| formula | symmetry | case | functional | remark | result | measured |
|---|---|---|---|---|---|---|
| CsAcF4 | P4/mmm, tetragonal | - | r²SCAN | - | pressure coefficient of the band gap dE_g/dP 110 meV/GPa; theoretical band-gap deformation potential dE_g/d ln V -5.53 eV; theoretical slope of the minimum direct gap vs. ln(V/V0) -4.57 eV; bulk modulus B 50.3 GPa | - |
| K2YInO4 | P2/m | - | r²SCAN | - | ρ_calc 4.705 g/cm^3; mean nearest-neighbor separation 2.377 Å; a-axis length 5.830 Å; cell length b 3.390 Å; c-axis lattice parameter 6.487 Å; β (conventional cell) 107.8 deg | - |
| K2PbI4 | C2/m | on the lattice of Rb2PbI4 | GGA-PBEsol | without LO-TO splitting | top zone-centre optical mode 100 cm-1 | - |
| KVMo2O8 | C2/c | - | r²SCAN+U | - | magnetic ordering (Curie) temperature 16 K; mean-field ordering temperature 34 K; Curie–Weiss temperature 34 K; spin wave (SW) bandwidth WSW 13 meV | - |
| BaTe2O6 | Cmcm, orthorhombic | - | r²SCANh | - | static εr 26.4 | static permittivity = 21 (ceramic, at microwave frequency) |
| TaNiB3 | Cmcm | - | r²SCAN | - | bulk modulus K 294 GPa | - |
| Li10B14O25Cl2 | F23 | electrons | HSE06 with spin–orbit coupling | - | thermopower S with 1e+18 carriers/cm³ at 300 K -531 uV/K; thermopower S with 1e+19 carriers/cm³ at 300 K -335 uV/K; thermopower S with 1e+20 carriers/cm³ at 300 K -153 uV/K; thermopower S with 1e+21 carriers/cm³ at 300 K -17 uV/K | - |
| Hg2(CN2)Cl2 | P2_1/c, monoclinic | - | r²SCAN | - | effective hole mass 15° away from the [10−1] direction 1.1 m0; hole mass along the b-axis 1.2 m0; effective hole mass 15° away from the [101] direction 2.8 m0 | - |
| K3Zn2FeF9 | C2/m, monoclinic | - | r²SCAN+U shifted to the HSE06 gap | - | n(0) 1.50; clamped-ion dielectric permittivity ε(∞) 2.25; index of refraction at 589 nm 1.51; zero-frequency electronic birefringence Δn(0) 0.004; optical birefringence at 589 nm 0.004; V-number 75 | - |
| lithium niobate-type MgTiO3 | - | - | HSE | - | theoretical width of the largest electronic gap close to EF 5.038 eV; theoretical ε(lowest unoccupied) − ε(highest occupied) 5.038 eV | MgTiO3 (R-3): band gap = 3.7 eV (298 K) |
| K11V3O13 | R3 | - | a learned potential, on a structure that the potential relaxed and DFT didn't | - | volume of the MLFF-optimized structure without DFT optimization 19.39 Å3/atom; formation energy from a machine-learning potential on its own relaxed structure without DFT relaxation -2.135 eV per atom; MLP-predicted formation energy with respect to competing phases for a structure relaxed by the MLP only, without DFT 62 meV/atom | - |
| LaNi4Pt | Cmmm | (201) surface | r²SCAN | - | surface formation energy 1.81 J/m2 | - |